## La2ErAg (I4/mmm)
MACE-MPA-0 (machine-learned potential) results
volume of the conventional unit cell: 486.3 Å³
number of formula units Z: 4
volume per atom: 30.40 Å³

## Sr2PdBON (P4/nmm)
r²SCAN+rVV10 results
volume of the conventional unit cell: 187.0 Å³
number of atoms in the cell: 12